Simulation summary

Compound & Space group & Functional & max. polar LO freq. [1/cm] \\
\hline
Sr$_3$Ga$_2$O$_6$ & I4/mmm & r²SCAN & 696 \\